Computed values

As4 Ge1 Te7 (space group P-3m1) by r²SCAN+rVV10 -> volume of the conventional unit cell 333.5 Å³, number of formula units Z 1, volume per atom 27.79 Å³